{"formula": "scandium platinum germanide (ScPt₅Ge)", "sg": "P4/mmm", "xc": "DFT-r2SCAN", "heat of formation [eV/atom]": -0.87}
{"formula": "C₄H₅BK₂O₇", "sg": "P2₁2₁2₁", "xc": "r2SCAN+rVV10", "number of electrons in occupied 3p states per K atom": 6.0, "occupied K 3p band centre relative to the VBM [eV]": -11.24, "number of electrons in occupied 1s states per H atom": 0.5, "occupied H 1s band centre relative to the VBM [eV]": -6.15, "number of electrons in occupied 2p states per B atom": 1.1, "occupied B 2p band centre relative to the VBM [eV]": -5.03}
{"formula": "NiAuSn4", "sg": "P4/mmm", "xc": "MS-B86bl", "density of states within about 0.4 eV of the Fermi energy [states/eV per atom]": 0.449}
{"formula": "ZnVCl4", "sg": "P2/m", "xc": "r2SCAN+U+rVV10 shifted to the HSE06 gap", "refractive index n (λ → ∞)": 1.89, "high-frequency dielectric constant": 3.58, "refractive index n (λ = 589 nm)": 1.93, "long-wavelength refractive-index anisotropy": 0.080, "optical birefringence at 589 nm": 0.092, "reciprocal dispersive power": 35}
{"formula": "francium copper molybdenum chloride (Fr₂CuMoCl₆)", "sg": "Fm-3m", "xc": "r2SCAN+U+rVV10", "shortest Mo–Cl distance [Å]": 2.51, "shortest Cu–Cl distance [Å]": 2.56, "shortest Fr–Cl distance [Å]": 3.58}
{"formula": "SiO₂ with a Nb₃Sc metal gate", "xc": "r2SCAN with HSE06 band edges", "remark": "a learned potential made the glass; doubtful", "p-SBH [eV]": 5.661}
{"formula": "potassium ruthenium oxide (KRuO₃)", "sg": "P2₁/c", "case": "biaxially strained by +1% in the (001) plane, cell otherwise fixed", "xc": "PBEsol+DMFT", "maximum long-time d-shell magnetic moment in the paramagnetic phase [μ_B]": 0.684, "maximum instantaneous local moment of a d shell [μ_B]": 1.571}
{"formula": "lanthanum iridium antimonide (La₆Ir₃Sb)", "sg": "P2₁/m", "xc": "DFT-r2SCAN", "resistivity × MFP, worst axis [×10⁻¹⁶ Ω m²]": 62.7}
{"formula": "ZrAuZn intermetallic", "sg": "P-6m2", "xc": "DFT-r2SCAN", "remark": "metallic, and in good metals electrons carry most of the heat", "Pugh ratio (K/G)": 2.49, "compressional wave velocity [km s⁻¹]": 4.27, "vt [km s⁻¹]": 2.19, "average elastic wave velocity vm [km s⁻¹]": 2.45, "Debye temperature (ΘD) [K]": 280, "minimum phonon thermal conductivity [W m-1 K-1]": 0.71}
{"formula": "ordered Ga₀.₅Al₀.₅N", "sg": "C2/m", "xc": "DFT-PBEsol", "lowest q = 0 optical phonon frequency ν_opt (minus sign if imaginary) [cm⁻¹]": -253.5}
{"formula": "sodium lithium manganese oxide (NaLiMnO₃)", "sg": "C2/m", "xc": "r2SCAN+U", "magnitude of the Mn quadrupole coupling constant [MHz]": 10.4, "highest pure quadrupole resonance frequency of manganese [MHz]": 2.75}
{"formula": "YHfCu₁₀ intermetallic", "sg": "Pmmm", "xc": "DFT-r2SCAN", "volume-normalized absorption cross section of a small nanosphere in water (400–700 nm) [μm²/μm³]": 24, "volume-normalized absorption cross section of a small nanosphere in water (700–1350 nm) [μm²/μm³]": 3.7}